Computed values

At the DFT-r2SCAN level, SbSi2As9Te3Se3 (R3) shows a volume of the unit cell (hexagonal axes, 54 atoms) of 1688 Å³.
According to DFT-HSE06, K2SrCd2Te4 (C2/m) has a volume of the unit cell (Z = 2) of 667.7 Å³ and a volume per atom of 37.10 Å³.
At the PET-OMat-S (machine-learned potential) level, In3GaAs4 (Cm) shows a volume of the unit cell of 450.3 Å³ and a number of formula units Z of 2.
According to DFT-PBEsol, Mn3PdNi4 (Pmm2) (remark: not the ground state; doubtful) has a volume of the unit cell (Z = 1) of 91.16 Å³.
At the DFT-PBE level, In2AlP3 (Imm2) shows a volume of the unit cell (12 atoms) of 294.6 Å³ and a volume per atom of 24.55 Å³.
According to DFT-r2SCAN, MnAuZn2 (F-43m) has a volume of the unit cell of 240.6 Å³ and a number of formula units Z of 4.
At the DFT-PBEsol level, Sc3TiN4 (Pm-3m) shows a volume of the unit cell (8 atoms) of 84.62 Å³.
At the rSCAN level, IrAl (P3m1) shows a volume of the unit cell (6 atoms) of 86.08 Å³ and a volume per atom of 14.35 Å³.
At the DFT-r2SCAN level, La6Y13Pt45 (R3m) shows a volume of the unit cell (hexagonal axes) of 3565 Å³ and a number of formula units Z of 3.
According to DFT-PBEsol, La3CuTiS7 (P6_3) has a volume of the unit cell of 528.7 Å³ and a number of formula units Z of 2.
According to DFT-r2SCAN, TaIrZn2 (Pmmn) has a volume of the unit cell of 122.2 Å³, a number of atoms in the cell of 8 and a volume per atom of 15.27 Å³.
According to DFT-r2SCAN, SrSeF6 (Fm-3m) has a volume of the unit cell (32 atoms) of 659.5 Å³ and a volume per atom of 20.61 Å³.